Calculated properties

C8H8Cl2CoN4 in I4122, tetragonal by r2SCAN+rVV10 and HSE06 => largest effective transverse piezoelectric coefficient of a clamped film 0.04 C/m², maximum energy harvesting figure of merit 0.04 GPa